Sc2ZrAlN [P4/mmm]; r2SCAN; real dielectric function ε1(633 nm) 17; imaginary relative permittivity (2nk) at 633 nm 25
Mg2Zn7 [R-3m]; r2SCAN; real dielectric function ε1(633 nm) -18; imaginary relative permittivity (2nk) at 633 nm 28
Y2RhSi3 [P63/mmc, #194]; r2SCAN; real dielectric function ε1(633 nm) 2.6; imaginary relative permittivity (2nk) at 633 nm 22
PtRhS4 [C2/m, #12]; r²SCAN+rVV10; real dielectric function ε1(633 nm) 10; imaginary relative permittivity (2nk) at 633 nm 12
Mg2Rh5SnB2 [P4/mbm, #127]; r2SCAN; real dielectric function ε1(633 nm) 3.7; imaginary relative permittivity (2nk) at 633 nm 19
V6Ge2P [P-62m, #189]; r2SCAN; real dielectric function ε1(633 nm) 2.6; imaginary relative permittivity (2nk) at 633 nm 31
ZrPt3 [P63/mmc]; r2SCAN; real dielectric function ε1(633 nm) 13; imaginary relative permittivity (2nk) at 633 nm 34
Ag2Al3 [P1, #1]; r2SCAN; real dielectric function ε1(633 nm) -23; imaginary relative permittivity (2nk) at 633 nm 20
Ba3In2Ge4 [C2/m, #12]; r2SCAN; real dielectric function ε1(633 nm) 8.6; imaginary relative permittivity (2nk) at 633 nm 13
Cs2AuZnO [P21/m]; r²SCAN+rVV10; real dielectric function ε1(633 nm) 4.6; imaginary relative permittivity (2nk) at 633 nm 1.4
ScCoIn5 [P4/mmm, #123]; r2SCAN; real dielectric function ε1(633 nm) 6.3; imaginary relative permittivity (2nk) at 633 nm 37
ordered Ta0.5Nb0.5 [Fd-3m, #227]; r2SCAN; real dielectric function ε1(633 nm) -1.7; imaginary relative permittivity (2nk) at 633 nm 11
Hf4GaC2As [P-6m2, #187]; r2SCAN; real dielectric function ε1(633 nm) 1.5; imaginary relative permittivity (2nk) at 633 nm 15
ZrAuAl2 [Cmcm, #63]; r2SCAN; real dielectric function ε1(633 nm) 1.8; imaginary relative permittivity (2nk) at 633 nm 21
Cu3As [Pmmn]; r2SCAN; real dielectric function ε1(633 nm) -0.73; imaginary relative permittivity (2nk) at 633 nm 31
La3ScTe4 [Cmmm, #65]; r²SCAN+rVV10; real dielectric function ε1(633 nm) 0.37; imaginary relative permittivity (2nk) at 633 nm 3.5
Cu2AsSe2S [Cmc21, #36]; r2SCAN; real dielectric function ε1(633 nm) 6.4; imaginary relative permittivity (2nk) at 633 nm 2.5
LaPt2Sb2 [P4/nmm, #129]; r2SCAN; real dielectric function ε1(633 nm) 2.4; imaginary relative permittivity (2nk) at 633 nm 18
PtZnGa [P42/mmc, #131]; r2SCAN; real dielectric function ε1(633 nm) -18; imaginary relative permittivity (2nk) at 633 nm 12
Ti2VMo [Fm-3m, #225]; r2SCAN; real dielectric function ε1(633 nm) 1.3; imaginary relative permittivity (2nk) at 633 nm 20
Eu3PbN [Pm-3m, #221]; r²SCAN+rVV10; real dielectric function ε1(633 nm) 9.1; imaginary relative permittivity (2nk) at 633 nm 13
LaFeCoC2 [I-4m2, #119]; r2SCAN; real dielectric function ε1(633 nm) 3.9; imaginary relative permittivity (2nk) at 633 nm 19
VWRhPt [Pmmm, #47]; r2SCAN; real dielectric function ε1(633 nm) 2.7; imaginary relative permittivity (2nk) at 633 nm 42
La2Ag12Al5 [R-3m, #166]; r2SCAN; real dielectric function ε1(633 nm) -9.4; imaginary relative permittivity (2nk) at 633 nm 15